Calculations on Tl2PuGeTe4 (P2/m) with r2SCAN+rVV10 yield a ⟨V_Bader⟩(Tl) of 31.5 Å^3, a ⟨V_Bader⟩(Pu) of 22.4 Å^3, a ⟨V_Bader⟩(Ge) of 20.7 Å^3 and a ⟨V_Bader⟩(Te) of 39.4 Å^3. With r2SCAN+rVV10, we obtain for SrCa2GaN (P4/mmm) an ε1 at 633 nm of 3.9 and an ε2 at 633 nm of 5.2.